Calculated properties

Task: estimate the PET-OMAD-S+D3(BJ) (machine-learned potential) result for Zn5In2Te6Se2 (Cm).
Answer: volume of the conventional unit cell 825.7 Å³ and number of atoms in the cell 30

Task: estimate the AM05 result for Cs2SnP2Se6 (P2_1/c).
Answer: volume of the conventional unit cell (Z = 4) 1536 Å³

Q: What does r2SCAN give for ordered Cs0.5K0.5CdF3 (P4/mmm)?
A: The volume of the conventional unit cell is 173.6 Å³ and the number of atoms in the cell is 10.

Task: estimate the r2SCAN result for Nb6MoW2Pt3 (Immm).
Answer: volume of the conventional unit cell 402.9 Å³ and number of atoms in the cell 24